r²SCAN+rVV10 predicts that WCoSi [No. 216] has a unit cell volume (Z = 4) of 167.4 Å³.

r2SCAN gives Sc2Cr3Ge4 [No. 14] a cell volume of 296.5 Å³ and a number of atoms in the cell of 18.

r²SCAN+rVV10 predicts that Ti3ON [No. 161] has a cell volume (hexagonal axes) of 331.2 Å³ and a number of atoms in the cell of 30.

PBEsol gives TiW [No. 221] a volume of the conventional unit cell (Z = 1) of 31.01 Å³ and a volume per atom of 15.50 Å³.

r2SCAN predicts that Zr6N5 [No. 12] has a volume of the unit cell of 290.6 Å³ and a number of formula units Z of 2.

PBEsol predicts that LaPt2Si [No. 166] has a unit-cell volume (hexagonal axes) of 237.9 Å³ and a number of formula units Z of 3.

PBE gives copper(II) telluride [No. 216] a unit-cell volume of 205.0 Å³, a number of atoms in the cell of 8 and a volume per atom of 25.62 Å³.

PBEsol predicts that W2VO6 [No. 136] (remark: doubtful) has a cell volume (18 atoms) of 190.3 Å³.

MACE-MPA-0 (machine-learned potential) gives pyrite-type ruthenium oxide a cell volume of 120.3 Å³, a number of atoms in the cell of 12 and a volume per atom of 10.03 Å³.

r2SCAN predicts that Ca3Cu8Zn [No. 160] has a cell volume (hexagonal axes, Z = 3) of 569.9 Å³ and a volume per atom of 15.83 Å³.

r²SCAN+rVV10 predicts that hcp indium has a volume of the unit cell (2 atoms) of 51.78 Å³ and a volume per atom of 25.89 Å³.

PBEsol predicts that Au3Ga2Al [Pmmn] has a cell volume of 202.2 Å³ and a number of atoms in the cell of 12.

r2SCAN predicts that MoGeSi [No. 129] has a unit cell volume of 89.94 Å³ and a number of formula units Z of 2.

PBEsol+D3(BJ) predicts that BaCaP [P4/nmm] has a conventional cell volume (Z = 2) of 162.6 Å³ and a volume per atom of 27.10 Å³.

r2SCAN gives Na8AgAuBr6 [Immm] a unit cell volume of 851.7 Å³ and a number of atoms in the cell of 32.

PBEsol+D3(BJ) predicts that cadmium(II) fluoride [No. 62] has a unit-cell volume (12 atoms) of 142.0 Å³.

r²SCAN+rVV10 gives 1T-Nb2CS2 a conventional cell volume (Z = 1) of 80.45 Å³ and a volume per atom of 16.09 Å³.

MACE-MPA-0+D3(BJ) (machine-learned potential) predicts that Mg2AlGaS5 [No. 12] has a cell volume V (Z = 4) of 709.3 Å³.

MS-PBEl gives Ba2SrCaP2O [No. 71] a volume of the conventional unit cell of 389.5 Å³ and a number of formula units Z of 2.

r2SCAN predicts that La2CoN3 [No. 71] has a cell volume (12 atoms) of 177.2 Å³.

r²SCAN+rVV10 predicts that Na3BaBiO5 [No. 12] has a unit-cell volume (40 atoms) of 623.6 Å³.

HSE06 gives La4CuZn [No. 123] a unit cell volume (6 atoms) of 184.7 Å³ and a volume per atom of 30.79 Å³.

PBEsol gives CaFeOTe [No. 11] a volume of the unit cell (Z = 2) of 155.0 Å³.

r2SCAN predicts that ordered Sn0.25Ge0.5Si0.25S2 [No. 81] has a cell volume V of 296.9 Å³ and a number of atoms in the cell of 12.